formula & space group & method & result \\
\hline
La2HfZrGe2 & Immm, #71 & r2SCAN & unit cell volume (12 atoms) 303.9 Å³ \\
AgCuZnGeTe4 & I-4, #82 & r2SCAN & unit cell volume 461.8 Å³; number of formula units Z 2 \\
NaMoO2 & R-3m, #166 & PBEsol & cell volume (hexagonal axes) 122.2 Å³; number of formula units Z 3 \\
SrNdAlGeO6 & P2_1/m, #11 & r2SCAN & volume of the conventional unit cell (Z = 2) 216.4 Å³ \\